Calculated properties

r2SCAN+rVV10 run on Ti2GaN(10-11)/boron arsenide (110) interface (remark: this method failed a lab check: work of separation) finished: W_sep = 2.06 J/m²
r2SCAN+rVV10 run on hexagonal carbon(0001)/titanium(0001) interface finished: W_sep = 2.05 J/m², d_min (film–substrate) = 2.20 Å, ΔΦ (film relative to the substrate) = -0.434 eV
r2SCAN+rVV10 run on iridium(111)/B-terminated zirconium diboride (0001) stack (remark: this method failed its lab check) finished: W_sep = 5.27 J/m², Wad (capped at 2γ_metal) = 5.27 J/m²
r2SCAN+rVV10 run on Pm-3m HoMg(100) on Pbam PbZrO3(001) (remark: this method failed a lab check: work of separation) finished: W_sep = 2.17 J/m²
r2SCAN+rVV10 run on Sn(100) on RuB2(210) (ruthenium diboride structure) finished: W_sep = 1.79 J/m², Wad (capped at 2γ_metal) = 1.19 J/m², contact angle (CA) = 0 deg, interfacial distance = 1.52 Å
r2SCAN+rVV10 run on I4/mmm Ba4Sb2O(101) on P-421m BaTe3(101), fit 2 finished: W_sep = 0.934 J/m², d_min (film–substrate) = 2.85 Å, interface dipole potential step ΔV = -1.55 eV
r2SCAN+rVV10 run on platinum(111)/Hf-terminated strontium hafnate (101) stack (remark: this method failed a lab check: a work of adhesion's change between two substrates) finished: W_sep = 1.47 J/m², Wad (capped at 2γ_metal) = 1.47 J/m², contact angle (CA) = 108 deg
r2SCAN+rVV10 run on Pm-3m KMgF3(100) on Amm2 BaTiO3(100) finished: W_sep = 1.89 J/m², d_min (film–substrate) = 2.02 Å, interface dipole potential step ΔV = 1.53 eV
r2SCAN+rVV10 run on tetragonal molybdenum dioxide (101)/copper(110) interface, lattice match 3 finished: W_sep = 1.98 J/m², d_min (film–substrate) = 1.87 Å
r2SCAN+rVV10 run on silver(001)/calcium oxide (001) stack (remark: this method failed a lab check: a work of adhesion's change between two substrates) finished: W_sep = 0.690 J/m², Wad (capped at 2γ_metal) = 0.692 J/m², contact angle (CA) = 118 deg
r2SCAN+rVV10 run on La4Ti3O12(0001)/neodymium gallate (110) interface finished: W_sep = 1.74 J/m², d_min (film–substrate) = 2.32 Å, interface dipole potential step ΔV = -1.11 eV
r2SCAN+rVV10 run on lead metaantimonate (10-11)/tantalum(V) nitride (001) interface, lattice match 3 finished: W_sep = 1.55 J/m², d_min (film–substrate) = 1.93 Å, interface dipole potential step ΔV = 1.00 eV
r2SCAN+rVV10 run on iridium(001)/tetragonal zirconia-type zirconia(101) stack (remark: this method failed a lab check: a work of adhesion's change between two substrates) finished: W_sep = 1.65 J/m², Wad (capped at 2γ_metal) = 1.65 J/m², contact angle (CA) = 122 deg
r2SCAN+rVV10 run on I-42m Ag2ZnSnS4(103) on I41/amd HfSiO4(101) finished: W_sep = 1.20 J/m², d_min (film–substrate) = 2.10 Å, interface dipole potential step ΔV = 1.79 eV
r2SCAN+rVV10 run on lithium chloride (100)/lithium sulfide (111) interface finished: W_sep = 0.374 J/m², d_min (film–substrate) = 2.44 Å, interface dipole potential step ΔV = 0.504 eV
r2SCAN+rVV10 run on P42/mnm MgF2(110) on C2/c Nb2O5(100) finished: W_sep = 0.80 J/m², d_min (film–substrate) = 2.09 Å, interface dipole potential step ΔV = 0.45 eV
r2SCAN+rVV10 run on Tl(0001) on NiSi2(110) (fluorite structure) finished: W_sep = 1.28 J/m², Wad (capped at 2γ_metal) = 0.94 J/m², contact angle (CA) = 0 deg, interfacial distance = 2.65 Å
r2SCAN+rVV10 run on Fm-3m K2PtCl6(110) on F-43m CdTe(110) finished: W_sep = 0.192 J/m², d_min (film–substrate) = 2.86 Å, interface dipole potential step ΔV = -0.104 eV
r2SCAN+rVV10 run on cubic copper(I) iodide (110)/zirconium triselenide (001) interface finished: W_sep = 0.14 J/m², d_min (film–substrate) = 2.47 Å, interface dipole potential step ΔV = 0.41 eV
r2SCAN+rVV10 run on zinc silicon nitride (010)/cubic zirconia(110) interface finished: W_sep = 2.05 J/m², d_min (film–substrate) = 1.62 Å, interface dipole potential step ΔV = 2.38 eV
r2SCAN+rVV10 run on MgCu2(110)/NbGa3(101) interface finished: W_sep = 3.13 J/m², d_min (film–substrate) = 2.34 Å, ΔΦ (film relative to the substrate) = -0.44 eV
r2SCAN+rVV10 run on P63mc BeO(0001)B on Pnma LaGaO3(110), fit 2 finished: W_sep = 1.87 J/m², d_min (film–substrate) = 1.58 Å, interface dipole potential step ΔV = 1.92 eV
r2SCAN+rVV10 run on P4mm BaTiO3(110) on Cmc21 Bi2GeO5(110) finished: W_sep = 1.17 J/m², d_min (film–substrate) = 2.11 Å, interface dipole potential step ΔV = 0.0421 eV
r2SCAN+rVV10 run on Pm-3m TiIr3(100) on P42/nmc ZrO2(100) (remark: this method failed a lab check: work of separation) finished: W_sep = 2.23 J/m²